Simulation summary

We ran r2SCAN on O8PbZr3 (#121) and found that its heat capacity at 50 K and constant volume is 37 J/(mol K), its heat capacity at 100 K and constant volume is 98 J/(mol K), its heat capacity at 200 K and constant volume is 185 J/(mol K), its heat capacity at 298 K and constant volume is 232 J/(mol K), its heat capacity at 600 K and constant volume is 278 J/(mol K) and its heat capacity at 1000 K and constant volume is 292 J/(mol K).
We ran r2SCAN on AgBaS3Y (#63) and found that its vibrational entropy S_vib at T = 50 K is 29.4 J/(mol K), its vibrational entropy S_vib at T = 100 K is 81.0 J/(mol K), its vibrational entropy S_vib at T = 200 K is 161.4 J/(mol K), its vibrational entropy S_vib at T = 298 K is 216.0 J/(mol K), its vibrational entropy S_vib at T = 600 K is 317.4 J/(mol K) and its vibrational entropy S_vib at T = 1000 K is 393.0 J/(mol K).
When V8Cd (I4/mmm) is calculated with PBEsol+DMFT, the coefficient of the T-linear term in the electronic heat capacity is 38.421 mJ/(mol K²).
We ran r2SCAN on N6Sc5Y (#47) and found that its minimum optical phonon frequency ω_min at the Γ point (imaginary modes negative) is 133.6 cm-1, its directionally averaged linear coefficient of thermal expansion (CTE) at 300 K is 8.113 ×10⁻⁶ K⁻¹, its mean Gruneisen parameter ⟨γ⟩ (300 K) is 1.851, its Cp at 300 K is 234.5 J/(mol K) and its entropy at 298.15 K is 200.5 J/(mol K).